DFT results

We ran r2SCAN on ordered Hf$_{0.5}$Ti$_{0.5}$O$_2$ in No. 2 (T = 300 K) and found that its 50% thermal conductivity accumulation frequency is 69 cm^-1 and its 90% thermal conductivity accumulation frequency is 299 cm^-1. We ran r2SCAN+rVV10 on MgSb2Se4 in C2/m (at 600 K) and found that its 50% thermal conductivity accumulation frequency is 30 cm^-1 and its 90% thermal conductivity accumulation frequency is 98 cm^-1. When Ba2ZnWO6 in Fm-3m (at 600 K) is calculated with r2SCAN, the 50% thermal conductivity accumulation frequency is 79 cm^-1 and the 90% thermal conductivity accumulation frequency is 392 cm^-1. We ran r2SCAN on GdMoO$_4$Br in No. 2 (T = 300 K) and found that its 50% thermal conductivity accumulation frequency is 36 cm^-1 and its 90% thermal conductivity accumulation frequency is 192 cm^-1. We ran r2SCAN on KScS$_2$ in No. 166 (T = 300 K) and found that its 50% thermal conductivity accumulation frequency is 96 cm^-1 and its 90% thermal conductivity accumulation frequency is 226 cm^-1. We ran r2SCAN+U on gillespite II (BaFeSi$_4$O$_{10}$) (T = 300 K) and found that its 90% thermal conductivity accumulation frequency is 553 cm^-1. We ran r2SCAN on Sr$_2$BN$_2$F in No. 62 (T = 600 K) and found that its 50% thermal conductivity accumulation frequency is 55 cm^-1 and its 90% thermal conductivity accumulation frequency is 142 cm^-1. We ran r2SCAN+rVV10 on AlGeTe in R-3m (at 600 K) and found that its 50% thermal conductivity accumulation frequency is 54 cm^-1 and its 90% thermal conductivity accumulation frequency is 97 cm^-1. When B27-titanium monoboride (T = 600 K) is calculated with r2SCAN, the 50% thermal conductivity accumulation frequency is 150 cm^-1 and the 90% thermal conductivity accumulation frequency is 235 cm^-1. We ran r2SCAN on Ca$_2$ZnBiN in No. 123 (T = 300 K) and found that its 50% thermal conductivity accumulation frequency is 59 cm^-1 and its 90% thermal conductivity accumulation frequency is 192 cm^-1. We ran r2SCAN+rVV10 on RbSn$_4$S$_8$ in No. 12 (T = 600 K) and found that its 50% thermal conductivity accumulation frequency is 58 cm^-1 and its 90% thermal conductivity accumulation frequency is 141 cm^-1. We ran r2SCAN on MgPtTeO$_6$ in No. 102 (T = 300 K) and found that its 50% thermal conductivity accumulation frequency is 82 cm^-1 and its 90% thermal conductivity accumulation frequency is 155 cm^-1.